First-principles data

Fe6Ga2C (P4/mmm)
functional: MACE-MPA-0 (machine-learned potential)
lowest optical phonon frequency at Γ (imaginary shown as negative): 125.4 1/cm

GaAs (P42/mnm), +2.4% biaxial strain in the (001) plane
functional: GGA-PBEsol
lowest optical phonon frequency at Γ (imaginary shown as negative): 31.32 1/cm

AuCuY2 (Fm-3m), at the lattice parameters of Y2CuGa
functional: r2SCAN meta-GGA
lowest optical phonon frequency at Γ (imaginary shown as negative): 56.38 1/cm

Na2RbH3 (Immm), uniaxial strain ∥ [001]: +0.75%
functional: PET-MAD-S 1.6 (machine-learned potential)
lowest optical phonon frequency at Γ (imaginary shown as negative): 80.31 1/cm

AgCs5Br4 (I4/mmm)
functional: r2SCAN meta-GGA
lowest optical phonon frequency at Γ (imaginary shown as negative): 13.52 1/cm
orientationally averaged electronic relative permittivity εr,∞: 2.891
static refractive index n(0) averaged over directions: 1.700

Cs3H2F (Immm), -0.75% (001) biaxial strain
functional: GGA-PBEsol
lowest optical phonon frequency at Γ (imaginary shown as negative): 38.02 1/cm
orientationally averaged electronic relative permittivity εr,∞: 3.007
static refractive index n(0) averaged over directions: 1.734

InCuZr (P63mc), at the lattice parameters of ZrAuIn
functional: SevenNet-l3i5 (machine-learned potential)
lowest optical phonon frequency at Γ (imaginary shown as negative): 71.77 1/cm

L11 PtAg (R-3m)
functional: GGA-PBEsol
lowest optical phonon frequency at Γ (imaginary shown as negative): 80.21 1/cm

Cu3Ni2Mg (P6/mmm)
functional: EAM (force field)
lowest optical phonon frequency at Γ (imaginary shown as negative): -52.85 1/cm

Al2YSc2N5 (R3m), under biaxial strain of +3% in the (0001) plane, other dimensions fixed
functional: r2SCAN meta-GGA
lowest optical phonon frequency at Γ (imaginary shown as negative): 60.81 1/cm

Al5Ru (I4/mcm)
functional: SevenNet-l3i5 (machine-learned potential)
lowest optical phonon frequency at Γ (imaginary shown as negative): 89.89 1/cm

CoRuLaAs2 (I-4m2)
functional: MACE-MPA-0 (machine-learned potential)
lowest optical phonon frequency at Γ (imaginary shown as negative): 79.31 1/cm